Calculated properties

With MACE-MPA-0 (machine-learned potential), we obtain for CdZn2O3 (No. 156) (+1.5% biaxial strain in the (10-10) plane) a strain energy Es of 3.078 meV/atom and a mean biaxial stress (tension positive) of 2.390 GPa. With MACE-MPA-0 (machine-learned potential), we obtain for LiAgC2 (No. 187) (+3% biaxial strain in the (0001) plane) a strain energy Es of 11.14 meV/atom and a mean biaxial stress (tension positive) of 3.062 GPa. Calculations on GeSb4Se7 (No. 164) (+1.5% shear strain between [1-100] and [0001]) with r²SCAN+rVV10 yield a strain energy Es of 0.436 meV/atom and a σ_shear of 0.366 GPa. With r²SCAN, we obtain for Ta2Nb2AsN3 (No. 25) (-0.8% biaxial strain in the (001) plane) a strain energy Es of 3.034 meV/atom and a mean biaxial stress (tension positive) of -4.885 GPa. With r²SCAN, we obtain for NaLaTi2O6 (No. 123) (-1.6% uniaxial strain along [110]) a strain energy Es of 2.670 meV/atom and a uniaxial stress (+ tensile, − compressive) of -4.339 GPa. Calculations on Ni5Al (No. 65) (-4.5% uniaxial strain along [001]) with EAM (force field) yield a strain energy Es of 3.101 meV/atom and a uniaxial stress (+ tensile, − compressive) of -1.711 GPa. Calculations on B8 BaO (-2% biaxial strain in the (11-20) plane) with r²SCAN yield a strain energy Es of 6.795 meV/atom and a mean biaxial stress (tension positive) of -2.635 GPa. With PET-MAD-S 1.6+D3(BJ) (machine-learned potential), we obtain for Rb2GeF4Br2 (I4/mmm) (+1.5% biaxial strain in the (100) plane) a strain energy Es of 1.285 meV/atom and a mean biaxial stress (tension positive) of 0.554 GPa. Calculations on CaPb2SnTe4 (No. 10) (-1.2% uniaxial strain along [001]) with r²SCAN yield a strain energy Es of 0.735 meV/atom and a uniaxial stress (+ tensile, − compressive) of -0.575 GPa. Calculations on Cs2KGaF6 (Fm-3m) (+3% uniaxial strain along [001], other dimensions held) with GGA-PBEsol yield a strain energy Es of 2.443 meV/atom and a uniaxial stress (+ tensile, − compressive) of 1.826 GPa. With GGA-PBEsol, we obtain for stannite Cu2CdSnSe4 (-3.6% biaxial strain in the (100) plane) a strain energy Es of 12.21 meV/atom and a mean biaxial stress (tension positive) of -2.305 GPa. Calculations on ordered Mg0.25Hg0.75S0.5Te0.5 (No. 6) (+0.8% biaxial strain in the (001) plane) with GGA-PBEsol yield a strain energy Es of 0.703 meV/atom and a mean biaxial stress (tension positive) of 0.483 GPa.